ThOTe (thorium oxide telluride) (P4/nmm, No. 129) by DFT (PBE) -> formation energy from the elements -2.61 eV per atom
In₂AlP₂Sb (Cm, No. 8) by HSE06 hybrid DFT (remark: doubtful: it includes the strain energy of another functional's geometry) -> formation energy from the elements -0.34 eV per atom
La₂PtGe (Amm2, No. 38) by r2SCAN meta-GGA -> formation energy from the elements -1.10 eV per atom
C₁₈H₂₈MnN₆O₂S₂ (P1̄, No. 2) by r2SCAN+rVV10 -> formation energy from the elements -0.17 eV per atom
Rb2CuBr3Cl (Amm2) by MS-B86bl (remark: not the ground state; doubtful: it includes the strain energy of another functional's geometry) -> formation energy from the elements -1.21 eV per atom
CaLa₂ZnN (P4/mmm, No. 123) by r2SCAN+rVV10 -> formation energy from the elements -0.72 eV per atom
CuZn₂WO₆ (P1, No. 1) by r2SCAN meta-GGA -> formation energy from the elements -1.68 eV per atom
BaMgRhIn₂ (P4/mmm, No. 123) by r2SCAN meta-GGA -> formation energy from the elements -0.51 eV per atom
PtGa2Te4 (P21/m) by r2SCAN+rVV10 -> formation energy from the elements -0.43 eV per atom
NiCu₆Zn (P4/mmm, No. 123) by DFT-LDA (remark: doubtful: it includes the strain energy of another functional's geometry) -> formation energy from the elements -0.03 eV per atom
Rb₂AsCl₅ (I4mm, No. 107) by vdW-DF-cx -> formation energy from the elements -1.51 eV per atom
ScCo₃B₂ (P6/mmm, No. 191), spin polarization neglected by r2SCAN meta-GGA -> formation energy from the elements -0.45 eV per atom